Calculated properties

cadmium beryllium telluride (CdBeTe2) in Pna2_1; r²SCAN+rVV10; ρ_calc: 5.61 g/cm³; decomposition energy (negative if stable): 18 meV atom⁻¹; cohesive energy: 3.01 eV atom⁻¹
Ni2HfGa in Fm-3m; r2SCAN; ρ_calc: 11.11 g/cm³; decomposition energy (negative if stable): 56 meV atom⁻¹; cohesive energy: 5.18 eV atom⁻¹; D(EF): 0.68 per eV per atom
lithium scandium zirconium selenide (Li2ScZr4Se8) in C2/m; r2SCAN; ρ_calc: 5.51 g/cm³; decomposition energy (negative if stable): 62 meV atom⁻¹; cohesive energy: 4.93 eV atom⁻¹; D(EF): 0.42 per eV per atom
Li2Ca6Tl in P-62m; r2SCAN; ρ_calc: 2.35 g/cm³; decomposition energy (negative if stable): 48 meV atom⁻¹; cohesive energy: 2.09 eV atom⁻¹; D(EF): 0.76 per eV per atom
Cs-Ag compound Cs3Ag in P-6m2; r2SCAN; ρ_calc: 2.28 g/cm³; decomposition energy (negative if stable): 23 meV atom⁻¹; cohesive energy: 1.21 eV atom⁻¹; D(EF): 0.87 per eV per atom
MgNiIn in P63/mmc; r2SCAN; ρ_calc: 6.53 g/cm³; decomposition energy (negative if stable): 64 meV atom⁻¹; cohesive energy: 3.08 eV atom⁻¹; D(EF): 0.37 per eV per atom
ordered CaSe0.5Te0.5 in P-6m2; r2SCAN; ρ_calc: 3.289 g/cm³; nearest-neighbor distance averaged over all atoms: 3.016 angstrom; lattice parameter a: 5.224 angstrom; lattice parameter c: 6.126 angstrom; avg. NN distance at the Ca site (4 neighbors): 3.028 angstrom
Ba2 Ge1 P2 in P2_1/c; r²SCAN+rVV10; ρ_calc: 4.62 g/cm³; decomposition energy (negative if stable): -32 meV atom⁻¹; cohesive energy: 4.19 eV atom⁻¹
amorphous lanthanum zirconium germanium oxide (Zr/(La+Zr+Ge) = 0.42, Ge/(La+Zr+Ge) = 0.07); r²SCAN+rVV10 (remark: a learned potential made the glass); density d: 5.78 g/cm³
pure-silica chabazite (SiO2); r²SCAN+rVV10; ρ_calc: 1.52 g/cm³; decomposition energy (negative if stable): 50 meV atom⁻¹; cohesive energy: 6.51 eV atom⁻¹ [experimental value: SiO2 (amorphous, fused quartz glass): density = 2.2 g/cm³ (293 K); SiO2 (phase not stated): cohesive energy = 1861.3 kJ/mol (atomization enthalpy from thermochemical formation enthalpies)]
Ag2TaNbO6 in R3; r2SCAN; ρ_calc: 7.98 g/cm³; decomposition energy (negative if stable): 10 meV atom⁻¹; cohesive energy: 5.87 eV atom⁻¹
lanthanum titanium arsenide (La12Ti12As25) in P3, no spin; r²SCAN+rVV10; ρ_calc: 5.90 g/cm³; cohesive energy: 5.13 eV atom⁻¹; D(EF): 0.475 per eV per atom
strontium nickel cobalt oxide (Sr5Ni8Co10O36) in P-1; r²SCAN+U; ρ_calc: 4.85 g/cm³; decomposition energy (negative if stable): 23 meV atom⁻¹
C15 CaRh2; PBEsol; ρ_calc: 7.90 g/cm³; decomposition energy (negative if stable): 12 meV atom⁻¹; D(EF): 1.25 per eV per atom
calcium silver nickel fluoride (CaAg2NiF6) in Pmmn; r²SCAN+U; ρ_calc: 4.88 g/cm³
TiCo6P4 in P-6m2; r2SCAN; ρ_calc: 7.16 g/cm³; decomposition energy (negative if stable): 32 meV atom⁻¹; cohesive energy: 4.86 eV atom⁻¹; D(EF): 0.32 per eV per atom
Sr2YSnN3 in P21/m; r2SCAN; ρ_calc: 5.28 g/cm³; decomposition energy (negative if stable): 68 meV atom⁻¹; cohesive energy: 4.62 eV atom⁻¹
amorphous Si80Al12Ca8 oxide; r²SCAN+rVV10 (remark: a learned potential made the glass); density d: 2.35 g/cm³
yttrium manganese phosphide (Y2Mn3P4) in P2_1/m; r²SCAN+rVV10; ρ_calc: 4.27 g/cm³; decomposition energy (negative if stable): 73 meV atom⁻¹; cohesive energy: 4.79 eV atom⁻¹
N8 Si6 Sr1 in Imm2; r2SCAN; ρ_calc: 3.47 g/cm³; decomposition energy (negative if stable): -4 meV atom⁻¹; cohesive energy: 5.84 eV atom⁻¹
Zn4ScTe6 in C2/m; r²SCAN+rVV10; ρ_calc: 5.61 g/cm³; cohesive energy: 3.02 eV atom⁻¹
Ta-Os-Al compound TaOs4Al3 in P4/mmm; r2SCAN; ρ_calc: 15.01 g/cm³; decomposition energy (negative if stable): 14 meV atom⁻¹; cohesive energy: 6.95 eV atom⁻¹; D(EF): 0.50 per eV per atom
Ru-Al compound Ru5Al6 in Immm; r2SCAN; ρ_calc: 7.07 g/cm³; decomposition energy (negative if stable): 108 meV atom⁻¹; cohesive energy: 5.45 eV atom⁻¹; D(EF): 0.62 per eV per atom
a-(Zr0.63Hf0.37)O2; r²SCAN+rVV10 (remark: a learned potential made the glass); density d: 7.02 g/cm³